Computed values

Hf3PtC2 (space group C2/m) was studied in r²SCAN, where its cell volume (36 atoms) equals 528.8 Å³.
Within DFT-LDA, TaLi₂SbO₆ (space group R3) is found to have a cell volume (hexagonal axes, 30 atoms) of 304.6 Å³.
mercuric potassium cyanide (space group Fd-3m) was studied in MS2, where its cell volume (Z = 8) equals 2130 Å³.
Within r²SCAN, CGeSi₆ (space group R3m) is found to have a cell volume (hexagonal axes, 24 atoms) of 423.5 Å³ and a volume per atom of 17.64 Å³.